DFT results

formula, symmetry, method, remark, net magnetic moment [μB per formula unit]
SnTiZr4O12, P21, r2SCAN meta-GGA, -, 0.00
Ni3Pt3FeCo, P-4m2, DFT (PBE), another spin order may be lower, 8.26
PdNa2H4, I4/mmm, r2SCAN+rVV10, -, 0.00
TlNiHfF7, Cmcm, r2SCAN meta-GGA, another spin order may be lower, 2.0
CdAgF5, C2/c, r2SCAN meta-GGA, -, 0.00
Fe6PtNi2, P-3m1, PBEsol+SOC, another spin order may be lower, 17.17
SnCr3O, P-4m2, DFT (PBE), -, 0.00
C15 Pt2Tm, -, r2SCAN meta-GGA, 4f moments left out, 0.00